DFT results

Within the study of adsorption in HSE06+D4 (starting from r²SCAN+rVV10's structures), a (111)-oriented surface of Sc10Se19 in P4_2/n, No. 86 is found to have an adsorption energy of O by HSE06+D4 of 0.05 eV, an adsorption energy of S by HSE06+D4 of -0.11 eV and an adsorption energy of O less that of S by HSE06+D4 of 0.162 eV.